Within r²SCAN, GaCo2Ge(100) (space group P21, no. 4) is found to have an adsorption energy of whole H2 in r2SCAN of -0.54 eV.

Within r²SCAN, Ni4TiP2 (space group P42/mnm, no. 136) is found to have a permittivity at 633 nm (ε1) of -0.10 and a permittivity at 633 nm (ε2) of 16.

Within r²SCAN, TaLa3O7 (space group P-1, no. 2) (T = 600 K) is found to have a lattice thermal conductivity within one 100 nm grain (a) of 1.7 W/(m K), a lattice thermal conductivity within one 100 nm grain (b) of 1.6 W/(m K) and a lattice thermal conductivity within one 100 nm grain (c) of 2.4 W/(m K).

TmHo3 (space group P-6m2, no. 187) was studied in r²SCAN (remark: 4f moments left out), where its largest atomic moment equals 0.30 μB, its magnetisation equals 0.00 T and its size of the spin polarisation at Fermi level equals 0.00 %.

Within HSE06, ZnHgBe2Se4(010) (space group Cm, no. 8) (film 7.7 angstroms in thickness) is found to have a surface electron affinity of 3.5 eV.

calcium (100) (Fm-3m) on a barium tungstate (001) (I41/a) substrate was studied in r2SCAN+rVV10, where its shortest distance across equals 2.29 Å and its interface dipole equals 0.40 eV.

Within r2SCAN+rVV10, amorphous In35Zn26W20Sn19 oxide (remark: a learned potential made the glass; this method failed its lab check; its conductivities tend to be low) is found to have a Allen-Feldman thermal conductivity (600 K) of 0.789 W/(m K).

Within r²SCAN, CuRh9Ni2 (space group P4/mmm, no. 123) is found to have a states at the Fermi level per eV per atom of its element (Ni 3d) of 0.63, a states at the Fermi level per eV per atom of its element (Rh 4d) of 1.00 and a states at the Fermi level per eV per atom of its element (Cu 3d) of 0.33.

WTeSe (space group P-3m1) was studied in r2SCAN+D4, where its bulk modulus equals 43 GPa.

Mo(Si) in melt-quenched amorphous O66.67Si33.33 was studied in HSE06 (remark: this method missed its lab check; a learned potential made the glass; HSE06 spreads holes too much in silica; often inside a band), where its standard deviation over sites of the vertical level above valence band (charge 0 to -1) equals 0.24 eV.

Within r²SCAN, Zr3ZnAl (space group Cmcm) is found to have a bulk modulus of 108 GPa.

Within GLLB-SC, GeIBr (space group C2/m) is found to have a mean electron mass of 0.38 m_e.

ZnS (space group P63mc, no. 186) was studied in r²SCAN, where its mean longitudinal polar phonon equals 42 meV.

IrSr2K (space group R-3m, no. 166) was studied in r2SCAN+rVV10, where its bulk modulus equals 12 GPa.

BaCoP2O8 (space group C2/m, no. 12) was studied in r2SCAN+U, where its mean spins with what they induce (Co) equals 1 μB.

Within r2SCAN with HSE06 band edges, In vacancy in ZnInPS (space group R3m) (remark: further charges may be stable) is found to have a transition level above valence band (+1/-1) of 0.85 eV, a transition level below conduction band (+1/-1) of 0.84 eV, a transition level above valence band (-1/-3) of 1.58 eV and a transition level below conduction band (-1/-3) of 0.12 eV.

InMnNaBr4 (space group P21/m, no. 11) was studied in HSE06, where its sizes of the largest moments within atomic spheres (Mn) equals 4.40 μB.

Within PBEsol+DMFT at 600 K with a fixed double counting, GaTi3O (space group Cmcm, no. 63) is found to have a magnetic ions' share of the states at the poorer edge of the gap by DMFT, taken as 0 if there is no gap or a wide band sets it of 0.00 %.

Within r²SCAN, Ca6HfS8 (space group Fm-3m) is found to have a distance to the next valence band of 0.00 eV.

Within r2SCAN+rVV10, CuKS (space group Pnma, no. 62) is found to have an energy of formation of -0.8 eV/atom.

Within r²SCAN, Co2MnGe (space group P4/mmm) is found to have a plasma frequency of 3.52 eV, a rms Fermi velocity of 4.15 ×10⁵ m/s, a resistivity times mean free path of 18.0 ×10⁻¹⁶ Ω m², a lowest plasma frequency of 3.49 eV, a highest plasma frequency of 3.53 eV and a resistivity times mean free path along best axis of 17.9 ×10⁻¹⁶ Ω m².

LaB6 (space group Pm-3m, no. 221) was studied in r²SCAN, where its states at the Fermi level per eV per atom of its element (La 5d) equals 0.25, its states at the Fermi level per eV per atom of its element (La 4f) equals 0.15 and its states at the Fermi level per eV per atom of its element (B 2p) equals 0.060.

Ag2CuSiS4 (space group I-4) was studied in r²SCAN, where its plasma frequency equals 1.61 eV, its rms Fermi velocity equals 1.77 ×10⁵ m/s, its resistivity times mean free path equals 38.3 ×10⁻¹⁶ Ω m², its lowest plasma frequency equals 1.52 eV, its highest plasma frequency equals 1.65 eV and its resistivity times mean free path along best axis equals 35.3 ×10⁻¹⁶ Ω m².

Within r²SCAN, La2RhPt (space group P21/m) (remark: metallic, and in good metals electrons carry most of the heat) is found to have a bulk over shear modulus of 4.03, a longitudinal sound speed of 3.39 km/s, a transverse sound speed of 1.46 km/s, a mean sound speed of 1.65 km/s, a Debye temperature of 169 K and a minimum lattice thermal conductivity of 0.42 W/(m K).

alpha-Hf was studied in HSEsol, where its lowest optical phonon at the zone centre (negative if imaginary) equals 67.37 cm⁻¹.

Within vdW-DF-cx, ZrIn2Cl6 (space group P-31m, no. 162) (under 6 GPa) is found to have a volume of 24 Å³/atom.

Na5I4Cl (space group I4/mmm) was studied in r2SCAN+rVV10 shifted to the HSE06 gap, where its refractive index at long wavelengths equals 1.80, its electronic permittivity equals 3.25, its refractive index at 589 nm equals 1.85, its birefringence at long wavelengths equals 0.003, its birefringence at 589 nm equals 0.003 and its Abbe number equals 27.

Within r2SCAN+rVV10, In2CaSe4 (space group Cccm, no. 66) (T = 600 K) is found to have a lattice thermal conductivity of 0.68 W/(m K), an isotopically pure lattice thermal conductivity of 0.68 W/(m K), a lattice thermal conductivity in 100 nm grains of 0.61 W/(m K), a lattice thermal diffusivity of 0.45 mm²/s, an isochoric heat capacity of 1.50 MJ/(m³ K) and a heat capacity weighted anharmonic linewidth percent of frequency of 7.7.

CsNaCl2O6 (space group C2/c, no. 15) was studied in r²SCAN, where its energy above hull equals 135 meV/atom, its cohesive energy equals 2.89 eV/atom and its density equals 2.82 g/cm³.

Within r2SCAN+rVV10, Np2ScK3Te6 (space group C2/m, no. 12) is found to have a volume of 35 Å³/atom.

Within r2SCAN+rVV10, niobium arsenide (103) (I41md) on a strontium cyanamide (01-12) (R-3m) substrate (remark: this method failed a lab check: work of separation) is found to have a work of separation of 0.62 J/m².

Within r2SCAN with HSE06 band edges, Cl(O) in Cu3AgO2 (space group R-3m, no. 166) (optimal growth conditions for forming the defect) (remark: further charges may be stable) is found to have a formation energy with Fermi level at valence band top (charge +1) of 0.68 eV and a formation energy with Fermi level at valence band top (charge 0) of 1.75 eV.